When Y5ZrPt6 (#71) is calculated with r2SCAN, the hull distance is 98 meV atom⁻¹, the cohesive energy is 6.26 eV atom⁻¹, the electronic DOS g(E_F) is 0.62 per eV per atom, the γ_band is 17.4 mJ/(mol K²), the mass per unit volume is 11.34 g cm⁻³ and the formation energy with SOC is -1.199 eV atom⁻¹.

We ran r²SCAN+rVV10 on Y2C (#164) and found that its hull distance is 22 meV atom⁻¹, its cohesive energy is 5.87 eV atom⁻¹, its electronic DOS g(E_F) is 0.59 per eV per atom, its γ_band is 4.14 mJ/(mol K²) and its mass per unit volume is 4.52 g cm⁻³.

We ran r2SCAN on Sr3Ag4Zn2 (#12) and found that its hull distance is 11 meV atom⁻¹, its cohesive energy is 2.47 eV atom⁻¹, its electronic DOS g(E_F) is 0.51 per eV per atom, its γ_band is 10.80 mJ/(mol K²) and its mass per unit volume is 5.80 g cm⁻³.

We ran r2SCAN on TbCu4Al8 (#139) and found that its hull distance is 0.0 meV atom⁻¹, its electronic DOS g(E_F) is 0.25 per eV per atom, its γ_band is 7.7 mJ/(mol K²) and its mass per unit volume is 5.37 g cm⁻³.